First-principles data

ordered Cd0.5Hg0.5O (space group I-42d) was studied in r2SCAN, where its ρ equals 8.311 g/cm^3, its mean NN distance equals 2.219 angstrom, its a-axis lattice constant equals 5.163 angstrom, its c equals 10.34 angstrom and its average nearest-neighbor distance at the 4-coordinate Hg site equals 2.275 angstrom.